Simulation summary

[DFT (r2SCAN)] TiWCSi (R3m): cell volume V (hexagonal axes, 12 atoms) = 156.8 Å³
[DFT (r2SCAN)] Cs₃K₂AuSb₂ (R3̄m): cell volume V (hexagonal axes, 24 atoms) = 992.9 Å³
[DFT (r2SCAN)] Zn6SeTe5 (Cmmm): conventional cell volume (24 atoms) = 553.3 Å³
[PET-OMat-S (machine-learned potential)] TaTiO₄ (P4̄2₁m): conventional cell volume = 137.9 Å³, number of atoms in the cell = 12
[PET-OMat-S (machine-learned potential)] Hg₂SSe (Pmn2₁): cell volume = 231.0 Å³, number of formula units Z = 2, volume per atom = 28.88 Å³
[r²SCAN+rVV10] KLi₉Ba₁₇Sc₉Ge₁₂Si₆ (Pmm2): unit cell volume = 1508 Å³, number of formula units Z = 1, volume per atom = 27.93 Å³
[DFT (r2SCAN)] ZnAlN (P6₃mc): volume of the conventional unit cell (Z = 2) = 83.40 Å³, volume per atom = 13.90 Å³
[DFT (r2SCAN)] Pb₄CdS₃Se₂ (I4mm): conventional cell volume (20 atoms) = 533.5 Å³
[DFT (r2SCAN)] Ru₂RhPt (P2/m): conventional cell volume = 55.91 Å³, number of formula units Z = 1
[r²SCAN+U] BaCuFeCmO₅ (P4mm): conventional cell volume = 119.4 Å³, number of atoms in the cell = 9
[DFT (PBEsol)] magnesium indium telluride (I4̄): volume of the conventional unit cell = 483.1 Å³, number of formula units Z = 2, volume per atom = 34.51 Å³
[r²SCAN+rVV10] LaAl3Te6 (I422): unit cell volume (40 atoms) = 1321 Å³
[DFT (PBE)] rock-salt barium selenide: volume of the unit cell = 297.5 Å³, number of atoms in the cell = 8
[DFT (r2SCAN)] CaPd₂In₄ (Pnma): volume of the unit cell = 607.6 Å³, number of formula units Z = 4, volume per atom = 21.70 Å³
[r²SCAN+rVV10] Rb₂Hg₃Br₈ (C2/m): unit cell volume = 941.5 Å³, number of atoms in the cell = 26
[r²SCAN+rVV10] NbO2Cl (P21/m): unit cell volume (Z = 2) = 127.1 Å³, volume per atom = 15.89 Å³
[DFT (r2SCAN)] ordered Ta₁.₅Nb₀.₅MoCN₂ (Pm): unit cell volume (12 atoms) = 128.0 Å³
[r²SCAN+rVV10] C23H27N3O3S (P1): volume of the conventional unit cell = 506.7 Å³, number of atoms in the cell = 57
[DFT (PBEsol)] YNiGe₃ (Cmmm): conventional cell volume = 350.6 Å³, number of atoms in the cell = 20
[r²SCAN-L] CdPd₅As (P4/mmm): cell volume V = 115.8 Å³, number of atoms in the cell = 7
[DFT (PBEsol)] B₅P₂AsSb₂ (R3m): volume of the unit cell (hexagonal axes) = 434.4 Å³, number of formula units Z = 3
[PET-OMat-S (machine-learned potential)] Cs₄PdPtH₄ (Cmmm): volume of the conventional unit cell = 560.3 Å³, number of atoms in the cell = 20
[DFT (r2SCAN)] monoclinic dicopper tin trisulfide: volume of the conventional unit cell = 479.3 Å³, number of formula units Z = 4
[DFT (r2SCAN)] Rh₃Zn₂ (P4/mmm): unit cell volume = 134.1 Å³, number of atoms in the cell = 10